First-principles data

compound  method  p-type doping limit above G0W0's valence-band top [eV]  n-type doping limit below G0W0's conduction-band bottom [eV]
β-Ba2TiO4  r2SCAN for the defects, against the other code's G0W0 band edges  1.60  0.53